Computed values

Y3GaO6 [No. 36] by PBEsol → unit-cell volume 521.5 Å³, number of atoms in the cell 40
BaPtGe [No. 187] by r²SCAN → unit-cell volume (Z = 1) 79.71 Å³, volume per atom 26.57 Å³
MoTiCN [No. 6] by MACE-MPA-0 (machine-learned potential) → unit-cell volume (Z = 2) 79.50 Å³
Cd2SiGePAs3 [No. 1] by HSE06 → unit-cell volume 191.2 Å³, number of formula units Z 1